At the r²SCAN level, MnFeGa intermetallic (Pnma, orthorhombic) shows a hull distance of 68 meV per atom, a cohesive energy per atom of 3.68 eV/atom, a total DOS at the Fermi energy of 0.51 per eV per atom, a bare Sommerfeld coefficient of 3.63 mJ/(mol K²) and a density ρ of 7.62 g/cc.

According to r²SCAN, Ba$_2$SrRuO$_6$ (barium strontium ruthenium oxide) (I4/m, tetragonal) has a molar heat capacity at constant volume at 50 K of 60 J/(mol K), a molar heat capacity at constant volume at 100 K of 116 J/(mol K), a molar heat capacity at constant volume at 200 K of 180 J/(mol K), a molar heat capacity at constant volume at 298 K of 210 J/(mol K), a molar heat capacity at constant volume at 600 K of 238 J/(mol K) and a molar heat capacity at constant volume at 1000 K of 245 J/(mol K).

According to r2SCAN+rVV10, Rb$_2$LuScS$_4$ (rubidium lutetium scandium sulfide) (P$\bar{3}$m1, trigonal) has a molar heat capacity at constant volume at 50 K of 57.6 J/(mol K), a molar heat capacity at constant volume at 100 K of 121.6 J/(mol K), a molar heat capacity at constant volume at 200 K of 172.0 J/(mol K), a molar heat capacity at constant volume at 298 K of 186.4 J/(mol K), a molar heat capacity at constant volume at 600 K of 196.0 J/(mol K) and a molar heat capacity at constant volume at 1000 K of 198.4 J/(mol K).

At the PBEsol+DMFT level, Ta$_3$Mo$_2$Rh intermetallic (P4/mmm, tetragonal) shows a Sommerfeld coefficient of 10.710 mJ/(mol K²).

At the r²SCAN level, MgO$_3$Si (C2/m, monoclinic) shows a minimum optical phonon frequency ω$_{min}$ at the Γ point (imaginary modes negative) of 157.3 cm⁻¹, an average linear CTE at 300 K of 7.919 ppm/°C, a Grüneisen constant γ at 300 K of 1.194, a C$_p$(300 K) of 80.20 J/(mol K) and a third-law entropy at 298.15 K of 62.30 J/(mol K). In the lab, MgO3Si (enstatite, Pbca) shows a standard entropy of 67.86 J/(mol K) (298 K). In the lab, MgO3Si (orthorhombic) shows a Grüneisen parameter of 0.926 (298 K, from measured expansion, bulk modulus and heat capacity). In the lab, MgO3Si (phase not stated) shows a linear thermal expansion coefficient of 12 10⁻⁶/K and a heat capacity of 82 J/(mol K) (298 K).

At the r2SCAN+rVV10 level, CsAuTe (cesium gold telluride) (Pmma, orthorhombic) shows a molar heat capacity at constant volume at 50 K of 52.5 J/(mol K), a molar heat capacity at constant volume at 100 K of 66.3 J/(mol K), a molar heat capacity at constant volume at 200 K of 72.3 J/(mol K), a molar heat capacity at constant volume at 298 K of 73.8 J/(mol K), a molar heat capacity at constant volume at 600 K of 74.4 J/(mol K) and a molar heat capacity at constant volume at 1000 K of 74.7 J/(mol K).

According to r2SCAN, harmonic, at constant volume, Ti$_3$Mn intermetallic (Immm, orthorhombic) has a r²SCAN-calculated harmonic lattice heat capacity C$_v$ at 298 K of 91.2 J/(mol K).

According to r²SCAN, Ca$_3$Mg$_2$Zn intermetallic (P4/mmm, tetragonal) has a hull distance of 24 meV per atom, a cohesive energy per atom of 1.98 eV/atom, a total DOS at the Fermi energy of 0.72 per eV per atom, a bare Sommerfeld coefficient of 10.20 mJ/(mol K²) and a density ρ of 2.24 g/cc.

At the r²SCAN level, shandite-type Co$_3$S$_2$Sn$_2$ shows a molar heat capacity at constant volume at 50 K of 41.3 J/(mol K), a molar heat capacity at constant volume at 100 K of 93.8 J/(mol K), a molar heat capacity at constant volume at 200 K of 140.7 J/(mol K), a molar heat capacity at constant volume at 298 K of 157.5 J/(mol K), a molar heat capacity at constant volume at 600 K of 170.1 J/(mol K) and a molar heat capacity at constant volume at 1000 K of 172.9 J/(mol K).

At the r2SCAN+rVV10 level, RbNiPu2Se4 (Cmcm) shows a hull distance of 29 meV per atom, a cohesive energy per atom of 4.52 eV/atom, a total DOS at the Fermi energy of 0.35 per eV per atom, a bare Sommerfeld coefficient of 6.48 mJ/(mol K²), a density ρ of 7.36 g/cc and a formation enthalpy with spin-orbit coupling of -1.505 eV/atom.

At the r²SCAN level, GaO (gallium oxide) (P4$_1$2$_1$2, tetragonal) shows an equilibrium volume at 300 K of 16.11 Å³ per atom, a mass density at 300 K of 4.42 g/cc, a B$_{static}$ of 98 GPa, a K(T = 0 K) of 97 GPa, a K(T = 300 K) of 97 GPa and a C$_p$(300 K) of 39.0 J/(mol K).

At the r²SCAN level, Nb$_8$N (niobium nitride) (P4$_2$/mnm, tetragonal) shows a hull distance of 26 meV per atom, a cohesive energy per atom of 6.57 eV/atom, a total DOS at the Fermi energy of 0.82 per eV per atom, a bare Sommerfeld coefficient of 17.37 mJ/(mol K²) and a density ρ of 8.36 g/cc.

According to r2SCAN, harmonic, at constant volume, OI-HfO$_2$ has a r²SCAN-calculated harmonic lattice heat capacity C$_v$ at 298 K of 56.4 J/(mol K). In the lab, HfO2 (phase not stated) shows a heat capacity of 60.25 J/(mol K) (298.15 K).

At the r²SCAN level, SrGaSn intermetallic (P6$_3$/mmc, hexagonal) shows a phonon contribution to the entropy (T = 50 K) of 19.5 J/(mol K), a phonon contribution to the entropy (T = 100 K) of 52.5 J/(mol K), a phonon contribution to the entropy (T = 200 K) of 97.5 J/(mol K), a phonon contribution to the entropy (T = 298 K) of 126.3 J/(mol K), a phonon contribution to the entropy (T = 600 K) of 177.6 J/(mol K) and a phonon contribution to the entropy (T = 1000 K) of 215.7 J/(mol K).

At the r²SCAN level, HfFePdAl (F-43m) shows a hull distance of 101 meV per atom, a cohesive energy per atom of 5.19 eV/atom, a total DOS at the Fermi energy of 0.46 per eV per atom, a bare Sommerfeld coefficient of 4.32 mJ/(mol K²), a density ρ of 10.03 g/cc and a formation enthalpy with spin-orbit coupling of -0.518 eV/atom.

At the r²SCAN level, SrZn$_2$F$_6$ (strontium zinc fluoride) (P$\bar{3}$1m, trigonal) shows a molar heat capacity at constant volume at 50 K of 45.9 J/(mol K), a molar heat capacity at constant volume at 100 K of 105.3 J/(mol K), a molar heat capacity at constant volume at 200 K of 172.8 J/(mol K), a molar heat capacity at constant volume at 298 K of 197.1 J/(mol K), a molar heat capacity at constant volume at 600 K of 216.9 J/(mol K) and a molar heat capacity at constant volume at 1000 K of 221.4 J/(mol K).

At the PBEsol+DMFT level, TiVGe (titanium vanadium germanide) (P4/nmm, tetragonal) shows a Sommerfeld coefficient of 5.718 mJ/(mol K²).

According to r²SCAN, Y$_5$Sn$_3$Ge (yttrium tin germanide) (P6$_3$/mcm, hexagonal) has a hull distance of 13 meV per atom, a cohesive energy per atom of 4.71 eV/atom, a total DOS at the Fermi energy of 0.49 per eV per atom, a bare Sommerfeld coefficient of 10.35 mJ/(mol K²), a density ρ of 6.02 g/cc and a formation enthalpy with spin-orbit coupling of -0.909 eV/atom.

At the r²SCAN level, CaPt2Sn4 (Pnma) shows a hull distance of 35 meV per atom, a cohesive energy per atom of 4.39 eV/atom, a total DOS at the Fermi energy of 0.42 per eV per atom, a bare Sommerfeld coefficient of 6.93 mJ/(mol K²), a density ρ of 9.64 g/cc and a formation enthalpy with spin-orbit coupling of -0.592 eV/atom.

At the r²SCAN level, CuCoSe$_4$ (copper cobalt selenide) (P2/m, monoclinic) shows a hull distance of 13 meV per atom, a cohesive energy per atom of 3.35 eV/atom, a total DOS at the Fermi energy of 0.16 per eV per atom, a bare Sommerfeld coefficient of 2.22 mJ/(mol K²) and a density ρ of 6.24 g/cc.

At the r2SCAN+rVV10 level, Ga$_2$SSe$_2$ (Imm2, orthorhombic) shows a molar heat capacity at constant volume at 50 K of 37.5 J/(mol K), a molar heat capacity at constant volume at 100 K of 74.5 J/(mol K), a molar heat capacity at constant volume at 200 K of 105.5 J/(mol K), a molar heat capacity at constant volume at 298 K of 115.0 J/(mol K), a molar heat capacity at constant volume at 600 K of 122.0 J/(mol K) and a molar heat capacity at constant volume at 1000 K of 124.0 J/(mol K).

At the r2SCAN+rVV10 level, Ba$_4$PdBi$_8$ intermetallic (Pmm2, orthorhombic) shows a hull distance of 31 meV per atom, a cohesive energy per atom of 3.36 eV/atom, a total DOS at the Fermi energy of 0.39 per eV per atom, a bare Sommerfeld coefficient of 11.8 mJ/(mol K²), a density ρ of 8.55 g/cc and a formation enthalpy with spin-orbit coupling of -0.782 eV/atom.

According to PBEsol+DMFT, the (110) surface of V4Fe5Ga (P4/mmm) (4.0 Å film) has a Sommerfeld coefficient of 38.46 mJ/(mol K²).

According to a learned potential, harmonic, at constant volume, without any electrons' part, on a structure that the potential relaxed and DFT didn't, AlCr12Rh7O48 (R3) has a MLIP harmonic C$_V$(298 K) of 1190 J/(mol K).

At the r²SCAN level, Fe2Rh (P4/mmm) shows a hull distance of 3 meV per atom, a cohesive energy per atom of 5.12 eV/atom, a total DOS at the Fermi energy of 0.31 per eV per atom, a bare Sommerfeld coefficient of 2.22 mJ/(mol K²) and a density ρ of 9.25 g/cc.

According to r²SCAN, Ti$_6$GaAs$_2$ (titanium gallium arsenide) (P$\bar{6}$2m, hexagonal) has a hull distance of 4 meV per atom, a cohesive energy per atom of 4.85 eV/atom, a total DOS at the Fermi energy of 0.35 per eV per atom, a bare Sommerfeld coefficient of 7.47 mJ/(mol K²) and a density ρ of 5.79 g/cc.

According to r²SCAN, CaLaAu4 (Imm2) has a hull distance of 0.0 meV per atom, a cohesive energy per atom of 4.11 eV/atom, a total DOS at the Fermi energy of 0.54 per eV per atom, a bare Sommerfeld coefficient of 7.68 mJ/(mol K²), a density ρ of 11.54 g/cc and a formation enthalpy with spin-orbit coupling of -0.832 eV/atom.

According to PBEsol+DMFT, PtNiSe$_4$ (platinum nickel selenide) (P2/m, monoclinic) has a Sommerfeld coefficient of 6.876 mJ/(mol K²).

At the r²SCAN level, co-substituted Ni$_2$Al$_3$ (Pd on 4/8 Ni sites, Sb on 1/12 Al sites) (remark: it fails the test of stability) shows an excess volume relative to the pure elements of -2.15 %, a heat of formation of -0.658 eV/atom and an energy above competing phases of 0.063 eV/atom.

At the PBEsol+DMFT level, MoW3 (P2/m) (on the lattice of TiW3) shows a Sommerfeld coefficient of 4.564 mJ/(mol K²).

According to PET-OMat, harmonic, at constant volume, on a structure that the potential relaxed and DFT didn't, AgBiRuO$_4$ (silver bismuth ruthenium oxide) (Pnma, orthorhombic) has a MLIP harmonic C$_V$(298 K) of 148.4 J/(mol K).

At the PET-OMAD-S (machine-learned potential) level, ordered In$_{0.25}$Ga$_{0.75}$N (Cm, monoclinic) shows an average linear CTE at 300 K of 4.027 ppm/°C, a Grüneisen constant γ at 300 K of 0.805, a C$_p$(300 K) of 37.08 J/(mol K) and a third-law entropy at 298.15 K of 37.42 J/(mol K).